First-principles data

When Ca₂MgTe₃ (space group P3̄m1) is calculated with r2SCAN, the conventional cell volume is 182.1 Å³ and the number of formula units Z is 1.
We ran PBEsol on K2NiF4-type Sr₂TiO₄ and found that its conventional cell volume (Z = 2) is 187.4 Å³.
When Sc₃Ti₁₃C₈ (space group R3̄m) is calculated with r2SCAN, the conventional cell volume (hexagonal axes, 144 atoms) is 2016 Å³.
We ran SevenNet-l3i5 (machine-learned potential) on Hf₂O (space group P3̄m1) and found that its conventional cell volume (Z = 1) is 45.24 Å³.
When V₄O₅F₇ (space group P1) is calculated with r2SCAN+U, the conventional cell volume (Z = 1) is 198.4 Å³.
We ran r2SCAN on YRuO₃ (space group Pnma) and found that its conventional cell volume (Z = 4) is 228.6 Å³.
When tetragonal TiIr is calculated with MS2, the conventional cell volume is 29.43 Å³ and the number of atoms in the cell is 2.
When TiNbCo3Al3 (space group P-4m2) is calculated with PET-OMat-S (machine-learned potential), the conventional cell volume is 109.6 Å³ and the number of formula units Z is 1.
When Zr₂Pd₉Bi (space group P4/mmm) is calculated with r2SCAN, the conventional cell volume is 197.0 Å³ and the number of atoms in the cell is 12.
When Ba₂LaYSe₄ (space group P2/m) is calculated with r2SCAN+rVV10, the conventional cell volume (8 atoms) is 240.5 Å³.
When Zr₅FeZn₄ (space group P4/mmm) is calculated with r2SCAN, the conventional cell volume (Z = 1) is 180.2 Å³ and the volume per atom is 18.02 Å³.
We ran BLYP on cubic SrVO₃ and found that its conventional cell volume is 59.46 Å³ and its number of atoms in the cell is 5.